DFT results

With strained cells' levels (r2SCAN, without spin-orbit coupling), we obtain for TlCu2TaTe4 (space group C2) (temperature: 600, bands: hse06, carriers: holes, doping: 19) a DP constant for holes of 1.3 eV.

With strained cells' levels (r2SCAN, without spin-orbit coupling), we obtain for orthorhombic Lu2Se2S (space group Immm, no. 71) a DP constant for holes of 2.6 eV.

Calculations on monoclinic Cu2MgSiSe2S2 (space group C2, no. 5) with strained cells' levels (r2SCAN, without spin-orbit coupling) yield a DP constant for holes of 0.6 eV.

With strained cells' levels (r2SCAN, without spin-orbit coupling), we obtain for trigonal hafnium(IV) selenide (HfSe2) (space group P-3m1, no. 164) (temperature: 600, bands: hse06, carriers: holes, doping: 19) a DP constant for holes of 3.1 eV.